Calculated properties

Formula; Symmetry; System; Functional; Remark; Result
ordered Cd0.5Hg0.5Se; R-3m, rhombohedral; -; vdW-DF-C09; doubtful: it includes the strain energy of another functional's geometry; energy relative to the P4/mmm order 10.37 meV/atom
HfSeTe; P63mc, hexagonal; -; rVV10; without LO-TO splitting; highest zone-center phonon frequency 195 cm⁻¹
Si2ON2; Cmc21; In on Si's site, in the growth that favours it most; r²SCAN with HSE06 band edges; further charges may be stable; formation energy with Fermi level in mid gap 2.77 eV
SC16 GaAs; -; +0.75% biaxial strain in the (111) plane; GGA-PBEsol; -; "energy relative to the unstrained cell 0.970 meV/atom; mean in-plane stress, positive in tension 1.018 GPa"
MgFe(SeO4)2; I-4m2, tetragonal; -; r²SCAN+U and HSE06; -; "strongest infrared line 839 cm-1; strongest infrared line's intensity 2321 km/mol; total infrared intensity 5866 km/mol; highest polar longitudinal frequency 965 cm-1"
Y11Ta5O28; Pm, monoclinic; -; r²SCAN; -; bulk modulus 175 GPa
ScHf; P-6m2, hexagonal; -; r²SCAN; -; "permittivity at 633 nm (ε1) 5.8; permittivity at 633 nm (ε2) 21"
LaY2Cu2; P4/mbm, tetragonal; -; r²SCAN; -; "unscreened plasma energy of free electrons 3.44 eV; least unscreened plasma energy over polarisations 3.37 eV; lowest plasmon 11.97 eV; plasmonic quality −ε1/ε2 at 633 nm 0.82; sunlight absorbed by an opaque piece 34 %; daylight through a 10 nm film 36 %"
BaZnF4; Cmc21, orthorhombic; -; r²SCAN; -; computed band gap 5.44 eV
C6H11Cl5OZr; P-1, triclinic; -; r²SCAN+rVV10; -; "energy above hull 69 meV/atom; cohesive energy 4.33 eV/atom; density 1.92 g/cm³"
Rb3CuO3; P-1, triclinic; -; r²SCAN; -; "electrons per atom (filled shells, Rb 4p) 5.9; band centre from the valence band top (filled shells, Rb 4p) -10.68 eV; electrons per atom (filled shells, Cu 3d) 9.0; band centre from the valence band top (filled shells, Cu 3d) -2.96 eV; electrons per atom (filled shells, O 2p) 5.2; band centre from the valence band top (filled shells, O 2p) -1.60 eV"
Ba2PbYbO6; P-1, triclinic; -; r²SCAN; -; sizes of spin moments (with spin-orbit coupling, Yb) 1.03 μB
CuCdO2; P21/m; -; DFT (HSE06); -; band gap of the HSE06 run from which G0W0 starts 1.85 eV
Fe3CoAl4; P4/mmm, tetragonal; -; r²SCAN; -; states at the Fermi level 0.23 per eV per atom
La3Pd4Cu2; C2/m, monoclinic; -; r²SCAN; metallic, and in good metals electrons carry most of the heat; "bulk over shear modulus 4.78; longitudinal sound speed 3.64 km/s; transverse sound speed 1.47 km/s; mean sound speed 1.67 km/s; Debye temperature 177 K; minimum lattice thermal conductivity 0.47 W/(m K)"
Ta4Nb3; I4/mmm, tetragonal; -; GGA-PBEsol; -; computed band gap 0.00 eV